{"formula": "2H-WSe2", "xc": "r2SCAN+rVV10", "unit cell volume (6 atoms) [Å³]": 124.0}
{"formula": "Sb2AlAs3", "sg": "P3m1", "xc": "PBE", "unit cell volume [Å³]": 192.3, "number of formula units Z": 1}
{"formula": "Ni3IrCo5", "sg": "P31m, No. 157", "xc": "PET-OMat-S (machine-learned potential)", "unit cell volume (Z = 1) [Å³]": 101.8}
{"formula": "BaMgAu2Al2", "sg": "P-3m1", "xc": "AM05", "unit cell volume [Å³]": 137.1, "number of formula units Z": 1}
{"formula": "CoRhZnSn", "sg": "F-43m", "xc": "r2SCAN", "unit cell volume [Å³]": 230.4, "number of atoms in the cell": 16}
{"formula": "L10 ZnPt", "xc": "PET-OMAD-S (machine-learned potential)", "unit cell volume [Å³]": 27.88, "number of formula units Z": 1, "volume per atom [Å³]": 13.94}
{"formula": "RbCa2TaO5", "sg": "Immm", "xc": "optB88-vdW", "unit cell volume [Å³]": 265.7, "number of formula units Z": 2}
{"formula": "WTi3SiB7", "sg": "Cmcm, No. 63", "xc": "PBEsol", "unit cell volume (Z = 4) [Å³]": 431.5}
{"formula": "Sn6AgCoAu4", "sg": "P3m1, No. 156", "xc": "PBEsol", "unit cell volume [Å³]": 255.2, "number of formula units Z": 1}
{"formula": "BiKO2", "sg": "C2/c, No. 15", "xc": "r2SCAN", "unit cell volume [Å³]": 305.8, "number of formula units Z": 4}
{"formula": "WCrO4", "sg": "P21/c, No. 14", "xc": "r2SCAN+U", "unit cell volume [Å³]": 256.3, "number of atoms in the cell": 24}
{"formula": "ordered Sn0.5Si0.5O2", "sg": "I41/a, No. 88", "xc": "rigid-ion Morse (force field)", "unit cell volume (24 atoms) [Å³]": 243.5, "volume per atom [Å³]": 10.15}
{"formula": "Rb2HfF6", "sg": "P-3m1", "xc": "PET-MAD-S 1.6 (machine-learned potential)", "unit cell volume [Å³]": 153.0, "number of formula units Z": 1, "volume per atom [Å³]": 17.00}
{"formula": "Ca3Ag2AsP3", "sg": "Cm", "xc": "PBEsol", "unit cell volume (Z = 2) [Å³]": 375.9, "volume per atom [Å³]": 20.88}
{"formula": "SrSbS2F", "sg": "P4/nmm, No. 129", "xc": "HSE06+D3", "unit cell volume (10 atoms) [Å³]": 208.8, "volume per atom [Å³]": 20.88}
{"formula": "TiCu2O4", "sg": "P-1, No. 2", "xc": "r2SCAN+U+rVV10", "unit cell volume [Å³]": 293.4, "number of formula units Z": 4, "volume per atom [Å³]": 10.48}